## Ni$_4$Hf$_3$As$_4$ (I$\bar{4}$2m, #121)
r²SCAN results
electron DOS mass m$_{de}$: 0.75 mₑ
effective density of states in the conduction band at room temperature: 1.6e+19 cm⁻³
energy separation between the two lowest conduction bands: 0.09 eV
m$_h$*: 0.68 mₑ
hole DOS effective mass: 1.7 mₑ
valence-band effective DOS at room temperature: 5.5e+19 cm⁻³

## ordered CsSnP$_{0.5}$Sb$_{0.5}$ (P3m1, #156)
HSE results
lowest ω$_{opt}$(Γ) (< 0 if imaginary): 33.16 cm⁻¹

## ScCuBaSe$_3$ (Cmcm, #63)
r2SCAN with spin–orbit coupling results
remark: The undoped crystal's own electrons and holes change the coefficient by 10 μV/K or more up to 10¹⁸ per cm³ at 900 K, and the second set's often at heavier doping and lower temperature too. Those values hang on the gap, and on giving electrons and holes the same relaxation time. r2SCAN usually makes a gap too narrow. HSE06 gives these bands a gap of 1.37 eV
intrinsic thermopower at 600 K with a scattering rate proportional to the density of states: 44 μV K⁻¹
intrinsic thermopower at 900 K with a scattering rate proportional to the density of states: -55 μV K⁻¹

## Ce8TaS17 (C2/m)
r²SCAN results
DOS(E$_F$) (with SOC): 0.96 per eV per atom